Calculated properties

| Compound | Space group | Theory | Average vibrational frequency of the rubidium atoms [cm-1] | Average vibrational frequency of the iodine atoms [cm-1] |
|---|---|---|---|---|
| RbI$_{2}$ | I4/mmm, #139 | r2SCAN+rVV10 | 62 | 62 |